First-principles data

Calculations on HfZr2S2Se2Te2 in Cm (-1.2% biaxial strain in the (001) plane) with r2SCAN+D3(BJ) yield a lattice constant a of 14.73 Å, a lattice constant b of 3.733 Å, a lattice constant c of 9.007 Å, a density of 5.855 g/cm³, a mean distance to the nearest neighbour of 2.651 Å and a shortest distance from S to its first shell of neighbours of 2.498 Å.
Calculations on MgPd12In3 in P4/mmm, no. 123 with r²SCAN yield an interband ε2 (0.5 eV) of 71, an interband ε2 (0.75 eV) of 42, an interband ε2 (1 eV) of 25, an interband ε2 (1.25 eV) of 19, an interband ε2 (1.5 eV) of 26 and an interband ε2 (2 eV) of 26.
Calculations on Ti6GaSn in Amm2, no. 38 with r²SCAN yield a states at Fermi level with spin-orbit coupling of 0.88 per eV per atom.
Calculations on KVCl5 in Imm2, no. 44 with HSE06 yield a sizes of the largest moments within atomic spheres (V) of 0.92 μB.
Calculations on K2CePd3S6 in Fmmm, no. 69 with r2SCAN+rVV10 yield a distance to the next valence band of 0.05 eV.
Calculations on Ca6S5 in C2/m, no. 12 with HSE06 yield a calculated band gap of 0.9 eV.
With r²SCAN, we obtain for Ba6IrPdAg2 in R3, no. 146 a plasma frequency of 1.96 eV, a rms Fermi velocity of 2.81 ×10⁵ m/s, a resistivity times mean free path of 39.5 ×10⁻¹⁶ Ω m², a lowest plasma frequency of 1.90 eV, a highest plasma frequency of 2.06 eV and a resistivity times mean free path along best axis of 37.6 ×10⁻¹⁶ Ω m².
Calculations on H5As3O10 in P-1 with r2SCAN+rVV10 yield a mean electron effective mass of 0.54 m_e.
Calculations on KBrCl2 in P63/mmc, no. 194 with PBEsol yield a volume of 40 Å³/atom.
With r2SCAN+rVV10, we obtain for La7C2Bi3 in Cmmm, no. 65 a unscreened plasma energy of free electrons of 2.91 eV, a least unscreened plasma energy over polarisations of 1.29 eV, a lowest plasmon of 7.98 eV, a sunlight absorbed by an opaque piece of 55 %, a daylight through a 10 nm film of 33 % and a width of hyperbolic range of 0.00 eV.
Calculations on a F monovacancy in Hg2(AsO4)F in C2/c, no. 15 (host decomposition products as atomic reservoirs) with r2SCAN with HSE06 band edges yield a formation energy with Fermi level at valence band top (charge +1) of -1.26 eV and a formation energy with Fermi level at valence band top (charge 0) of 0.92 eV.
With r2SCAN+rVV10, we obtain for KSrBi in Pnma, no. 62 an energy above hull of 0.0 meV/atom, a cohesive energy of 2.69 eV/atom, a density of 4.53 g/cm³ and a formation energy with spin-orbit coupling of -0.866 eV/atom.
When TiS2 (P-3m1) is measured, the bulk modulus is 45.9 GPa. Calculations on 1T-TiS2 with r2SCAN+rVV10 yield a bulk modulus of 42 GPa.
With G0W0+BSE, we obtain for Cl in C2/m a binding energy of the lowest direct exciton of 2.262 eV and an energy of the lowest bright exciton of 3.910 eV.
With r2SCAN+rVV10, we obtain for ordered LaTe0.2S0.8 in Immm, no. 71 a wavelength (dip in reflectance) of 400 nm and a reflectance (dip in reflectance) of 10 %.
With vdW-DF3-opt1, we obtain for Cs2AgAuTe2 in P-6m2, no. 187 a volume of 36 Å³/atom.